{"formula": "Sr4ZnIn", "sg": "P4/mmm", "xc": "r2SCAN+SOC", "cell volume V (Z = 1) [Å³]": 234.2}
{"formula": "cobalt metal (Co)", "sg": "Fm-3m", "xc": "PW91", "cell volume [Å³]": 43.52, "number of atoms in the cell": 4}
{"formula": "TaSi2CGe2", "sg": "P3m1", "xc": "PET-OMat-S (machine-learned potential)", "cell volume V [Å³]": 217.0, "number of atoms in the cell": 12, "volume per atom [Å³]": 18.09}
{"formula": "stannic sulfide (SnS2)", "sg": "Fdd2", "xc": "r2SCAN+rVV10", "volume of the unit cell (Z = 24) [Å³]": 2189}
{"formula": "KCr2SbO6", "sg": "Cmcm", "xc": "r²SCAN", "volume of the unit cell [Å³]": 604.8, "number of formula units Z": 4}
{"formula": "Ni2Ga3", "sg": "P-3m1", "xc": "GGA-PBE", "conventional cell volume [Å³]": 70.79, "number of atoms in the cell": 5}
{"formula": "MoVS4", "sg": "P-6m2", "xc": "PBE+D3(BJ)", "cell volume V [Å³]": 101.1, "number of formula units Z": 1}
{"formula": "Ba2Rh2Zn", "sg": "R-3m", "xc": "GGA-PBEsol", "cell volume V (hexagonal axes) [Å³]": 477.4, "number of formula units Z": 3, "volume per atom [Å³]": 31.83}